crystal, space group, functional, remark, result
silicon, -, Tersoff (force field), -, cell volume V 160.3 Å³; number of atoms in the cell 8
wurtzite boron nitride, -, WC, -, cell volume V (Z = 2) 23.51 Å³
monoclinic ZrNbMoN5, "P21, No. 4", DFT-r2SCAN, -, cell volume V (Z = 4) 429.4 Å³; volume per atom 13.42 Å³
3R-tungsten diselenide, "R3m, No. 160", r2SCAN+rVV10, -, "cell volume V (hexagonal axes, 9 atoms) 187.3 Å³; volume per atom 20.81 Å³"
NiAs-type SnCu, P63/mmc, DFT (LDA), -, cell volume V 70.65 Å³; number of atoms in the cell 4
orthorhombic Ti3SnO8, "Immm, No. 71", PET-MAD-S 1.6 (machine-learned potential), -, cell volume V 260.2 Å³; number of formula units Z 2
tetragonal silver bismuth tungstate, "I-4, No. 82", DFT-PBEsol, -, cell volume V (24 atoms) 317.9 Å³; volume per atom 13.25 Å³
orthorhombic Ga2Y2BN5, "Imm2, No. 44", DFT-PBEsol, -, cell volume V (Z = 2) 247.5 Å³
Au2Ga2SSe3, C2, DFT-PBEsol, -, cell volume V (16 atoms) 364.8 Å³
rhombohedral Tm2Pd4SnSb, "R-3m, No. 166", DFT-PBE, -, "cell volume V (hexagonal axes, 24 atoms) 462.7 Å³; volume per atom 19.28 Å³"
L10 CoPt, P4/mmm, DFT (LDA), -, cell volume V 25.19 Å³; number of atoms in the cell 2
Bi3SbS6, R3, r2SCAN+rVV10, -, cell volume V (hexagonal axes) 816.0 Å³; number of formula units Z 3
rhombohedral Ti2Nb3Co4CuGe5, "R3m, No. 160", DFT-r2SCAN, -, "cell volume V (hexagonal axes, 45 atoms) 681.8 Å³"
tetragonal BaO2, I4/mmm, DFT-r2SCAN, -, cell volume V 99.52 Å³; number of atoms in the cell 6
hexagonal ZrMoS4, "P-6m2, No. 187", GFN1-xTB (tight binding), doubtful: it relaxed to a cell whose proportions differ from the given one's by over 8%, cell volume V (Z = 1) 116.8 Å³; volume per atom 19.47 Å³
monoclinic Ag2MnCr2S6, "C2/m, No. 12", DFT-r2SCAN, -, cell volume V 451.3 Å³; number of formula units Z 2; volume per atom 20.52 Å³